Computed values

| crystal | space group | system | theory | remark | result |
|---|---|---|---|---|---|
| MgZnIn2F6 | Fm-3m | - | r2SCAN shifted to the HSE06 gap | - | refractive index at long wavelengths 1.91; electronic permittivity 3.64; refractive index at 589 nm 1.98; Abbe number 15; onset of direct absorption at 1 per μm 3.89 eV; computed onset above band gap 0.28 eV |
| Cu2MgGeSe4 | I-42m | T = 300 K | DFT-r2SCAN | - | lattice thermal conductivity 4.8 W/(m K); isotopically pure lattice thermal conductivity 4.9 W/(m K); lattice thermal conductivity in 100 nm grains 2.3 W/(m K); lattice thermal diffusivity 2.8 mm²/s; isochoric heat capacity 1.73 MJ/(m³ K); heat capacity weighted anharmonic linewidth percent of frequency 2.3 |
| La3RuIn | P63/mmc | - | DFT-r2SCAN | - | states at the Fermi level 0.49 per eV per atom |
| Fe2AlGe | Pm-3m | - | DFT-r2SCAN | - | field gradient Vzz (Fe) -1.52 ×10²¹ V/m²; field gradient's asymmetry (Fe) 0.01 |
| BaSr2O3 | Immm | T = 300 K | DFT-r2SCAN | - | cubic forces at classical thermal displacements percent of harmonic 17; four phonon percent of heat carrying phonons scattering 12; tunnelling percent of conductivity 7 |
| K2CuVCl6 | C2 | - | r2SCAN+U+rVV10 | - | formation energy -1.6 eV per atom |
| VZn2In | P4/mmm | - | DFT-r2SCAN | - | quadrupole coupling size (Zn) 9.51 MHz; highest NQR line (Zn) 2.69 MHz; field gradient Vzz (In) 10.8 ×10²¹ V/m²; field gradient's asymmetry (In) 0.00; quadrupole coupling size (In) 202 MHz; highest NQR line (In) 33.6 MHz |
| AuInTe2 | I-42m | - | r2SCAN+rVV10 | - | vibrational free energy (50 K) 16 meV/atom; vibrational free energy (100 K) 7 meV/atom; vibrational free energy (200 K) -27 meV/atom; vibrational free energy (298 K) -72 meV/atom; vibrational free energy (600 K) -256 meV/atom; vibrational free energy (1000 K) -559 meV/atom |
| cinnabar (HgS) | - | hydrogen interstitial | DFT-HSE06 | - | transition level above valence band (+1/-1) 2.07 eV; transition level below conduction band (+1/-1) 0.23 eV |
| Sr2AgCuS2F2 | P-4m2 | - | DFT-r2SCAN | doubtful | hole mass (harmonic mean over directions) 1.052 m_e |
| HfCuAu | I4mm | - | DFT-r2SCAN | - | shear modulus 43.1 GPa; Young's modulus 119 GPa; Poisson ratio 0.38; density 14.6 g/cm³; hydrostatic bulk modulus 159 GPa; universal anisotropy index 6.6 |
| La3Pd2 | R-3 | - | DFT-r2SCAN | - | formation energy -0.7 eV per atom |
| a-Si0.76Zr0.15Al0.09O1.955 | - | - | r2SCAN+rVV10 | a learned potential made the glass; the cells have voids | mean Born charge (Al) 2.66 e; mean Born charge (O) -1.73 e; mean Born charge (Si) 3.30 e; mean Born charge (Zr) 4.25 e |
| La4Co3Ru | R-3m | double counting: fixed, bands: r2scan, kelvin: 600 | r2SCAN+DMFT at 600 K with a fixed double counting | - | magnetic ions' share of the states at the poorer edge of the gap by DMFT, taken as 0 if there is no gap or a wide band sets it 0.00 % |
| Sr2Mg3O5 | C2/m | - | DFT-r2SCAN | - | formation energy -2.9 eV per atom |
| Ba2Pt6InGa | R-3m | - | DFT-r2SCAN | - | electrons per atom (filled shells, In 5p) 2.4; band centre from the Fermi level (filled shells, In 5p) -3.14 eV; electrons per atom (filled shells, Ga 4s) 1.2; band centre from the Fermi level (filled shells, Ga 4s) -7.42 eV; electrons per atom (filled shells, Ga 4p) 2.4; band centre from the Fermi level (filled shells, Ga 4p) -3.65 eV |